Simulation summary

According to r2SCAN with HSE06 band edges, a chromium-for-silicon substitution in monoclinic barium disilicate (on the 8f position with (x, y, z) = (0.07, 0.11, 0.77)) has a charge-state transition level (2−/−) referenced to the VBM of 5.92 eV and a charge-state transition level (2−/−) under the CBM of 0.65 eV.

At the r2SCAN level, a strontium-for-hafnium substitution complexed with a lanthanum-for-zirconium substitution in HZO (HfZrO₄) (Pc) (chemically ordered alloy) (remark: the host may rearrange around La_Zr–Sr_Hf(+1)) shows a charge-state transition level (0/+) referenced to the VBM of 0.01 eV.